DFT results

Calculations on cubic FeGeMnRu in F-43m, no. 216 with r2SCAN yield an E above hull of 92 meV/atom, a cohesive energy of 4.66 eV per atom, a density of states at the Fermi energy of 0.58 per eV per atom, an unenhanced Sommerfeld coefficient γ of 5.48 mJ/(mol K²) and a mass density of 9.24 g/cm³.

Calculations on MgRe2N4 in P63/mmc with r2SCAN, harmonic, at constant volume yield a r²SCAN-calculated harmonic lattice heat capacity C_v at 298 K of 114.8 J/(mol K).